DFT results

Pd2S (space group P4/mmm), no spin; r2SCAN+rVV10; density: 8.45 g/cm³; cohesive energy: 4.10 eV/atom; states at Fermi level: 0.59 per eV per atom
gadolinium copper oxide (GdCuO2) (space group #62); r2SCAN; density: 7.27 g/cm³; energy above competing phases: 32 meV/atom; cohesive energy: 5.89 eV/atom
glassy 90.1HfO2–5.5Y2O3–4.4La2O3 (mol%); r2SCAN+rVV10 (remark: a learned potential made the glass); density: 8.81 g/cm³
Ni6SbTe2 (space group I-4m2); r2SCAN+rVV10; density: 8.54 g/cm³; cohesive energy: 4.22 eV/atom; states at Fermi level: 0.586 per eV per atom
ordered Sc0.125In0.875N (space group #8); r2SCAN; density: 6.46 g/cm³; energy above competing phases: 41 meV/atom; cohesive energy: 4.01 eV/atom
La-Mg-Ni compound LaMg11Ni (space group #12); r2SCAN; density: 2.66 g/cm³; energy above competing phases: 33 meV/atom; cohesive energy: 2.17 eV/atom; states at Fermi level: 0.51 per eV per atom
Cu-Al compound CuAl2 (space group #141); r2SCAN; density: 4.39 g/cm³; vs experimental value: CuAl2 (θ, tetragonal, I4/mcm): density 4.34 g/cm³
MoTeSe (space group Pm); r2SCAN+rVV10; density: 7.10 g/cm³; energy above competing phases: 18 meV/atom; cohesive energy: 4.25 eV/atom
strontium calcium hafnium oxide (Sr3CaHf4O12) (space group #6); r2SCAN; density: 7.48 g/cm³; energy above competing phases: 8 meV/atom; cohesive energy: 6.99 eV/atom
AgCuSn2S4 (space group Fmm2); r2SCAN; density: 4.89 g/cm³
Ni6Si2B (space group P-62m); r2SCAN; density: 7.73 g/cm³; energy above competing phases: -16 meV/atom; cohesive energy: 5.29 eV/atom; states at Fermi level: 0.41 per eV per atom
scandium zirconium nitride (Sc8ZrN9) (space group #139); r2SCAN; density: 4.66 g/cm³; energy above competing phases: -1 meV/atom; cohesive energy: 6.68 eV/atom; states at Fermi level: 0.10 per eV per atom
copper zirconium oxide (Cu2ZrO3) (space group #14); r2SCAN; density: 5.62 g/cm³; energy above competing phases: 79 meV/atom; cohesive energy: 5.72 eV/atom
glassy Ge23S67.8Te9.2; a learned potential; density: 2.722 g/cm³; number density: 32.632 atoms/nm³; mean coordination: 2.477
glassy 86.8SiO2–5.8Al2O3–7.4TiO2 (mol%); a learned potential; density: 2.249 g/cm³; number density: 65.957 atoms/nm³; mean coordination of the cations: 4.021
NaMnSi2O6 (space group #15); r2SCAN+U; density: 3.59 g/cm³; energy above competing phases: -15 meV/atom; vs experimental value: density 3.61 g/cm³ (namansilite (pyroxene))
La-Au-Al compound LaAu8Al4 (space group #139); r2SCAN; density: 12.9 g/cm³
famatinite-type Cu3AsSe4; r2SCAN; density: 5.64 g/cm³; energy above competing phases: -7 meV/atom; cohesive energy: 3.28 eV/atom; states at Fermi level: 0.24 per eV per atom; vs experimental value: density 5.61 g/cm³
ZrGe2O6 (space group #136); r2SCAN; density: 5.85 g/cm³; energy above competing phases: 124 meV/atom; cohesive energy: 5.74 eV/atom
glassy Si0.6B0.32Al0.08O0.72N0.72; r2SCAN+rVV10 (remark: a learned potential made the glass); density: 2.504 g/cm³; Young's modulus: 133.891 GPa; mean coordination of the cations: 3.642; mean bond length: 1.632 Å; formation energy: -1.844 eV/atom
Bi3OTe3 (space group #176); r2SCAN+rVV10; density: 7.51 g/cm³
W-In compound W3In (space group #225); r2SCAN; density: 16.43 g/cm³; energy above competing phases: 569 meV/atom; cohesive energy: 6.01 eV/atom; states at Fermi level: 0.62 per eV per atom
bismuth telluride (BiTe2) (space group #164); rev-vdW-DF2; density: 7.63 g/cm³; energy above competing phases: 91 meV/atom; states at Fermi level: 0.72 per eV per atom
zinc aluminum tin antimonide (ZnAlSnSb3) (space group #156); r2SCAN+rVV10; density: 5.24 g/cm³; cohesive energy: 2.95 eV/atom; states at Fermi level: 0.066 per eV per atom